Compound; Symmetry; Case; Functional; Result; experimental value
MgBr2·6H2O; C2/m, no. 12; -; r2SCAN+rVV10; "E above hull 0.0 meV/atom; atomisation energy per atom 3.59 eV/atom; mass density 2.18 g/cc"; density = 2 g/cm³ (monoclinic)
ordered InAs0.75P0.25; Pmm2, no. 25; -; r2SCAN+rVV10; "root mean square displacement (RMSD) of In along the crystallographic a axis at 298 K 0.110 angstrom; square root of the b-axis mean-square displacement of In at 298 K 0.110 angstrom; square root of the c-axis mean-square displacement (MSD) of In at 298 K 0.111 angstrom; root mean square displacement (RMSD) of As along the crystallographic a axis at 298 K 0.102 angstrom; square root of the b-axis mean-square displacement of As at 298 K 0.102 angstrom; square root of the c-axis mean-square displacement (MSD) of As at 298 K 0.103 angstrom"; -
AlRhIrMg; F-43m, no. 216; +3% biaxial strain in the (001) plane, other dimensions held; PET-OMat-S (machine-learned potential); "energy difference ΔE with respect to the unstrained lattice 29.17 meV/atom; mean biaxial stress (tension positive) 10.29 GPa"; -
Rb2PtC4N4; Imma, no. 74; -; HSE06; "calculated smallest direct band-gap energy Eg,dir 3.19 eV; bandgap calculated with spin–orbit coupling (SOC) 3.00 eV"; -
BeRbPO4; Pna21, no. 33; -; r²SCAN; low-frequency dielectric constant 6.2; -
SrBr2; Pnma, no. 62; (101) face, terminated by a half-occupied layer of Br over Sr; r2SCAN+rVV10; "energy of occupied surface states above the valence band maximum 0.17 eV; mean of the two principal surface stresses (tension positive) 0.3 N/m"; -
ZnTiS3O12; R3c, no. 161; -; r²SCAN; "electron effective mass in the ab plane 5.2 mₑ; effective electron mass in the c direction 4.7 mₑ"; -
WBaSe4; I41/amd, no. 141; -1% biaxial strain in the (001) plane; r²SCAN; "length of lattice vector a 10.22 angstrom; lattice parameter c 8.272 angstrom; mass density 4.899 g/cc; average distance from each atom to its closest neighbor 2.479 angstrom; shortest center-to-vertex distance in the Ba coordination polyhedron 3.324 angstrom; d_max from Ba to its first coordination shell 3.333 angstrom"; -